According to r2SCAN + SOC, holes in Ba2CuO2Cl (R-3m) (remark: The holes are so heavy that they may hop rather than move in bands, which the calculation assumes) has a maximum power factor per unit relaxation time (PF/τ) at 300 K of 11 ×10¹⁰ W/(m K² s), a maximum power factor per unit relaxation time (PF/τ) at 600 K of 12 ×10¹⁰ W/(m K² s) and a maximum power factor per unit relaxation time (PF/τ) at 900 K of 11 ×10¹⁰ W/(m K² s).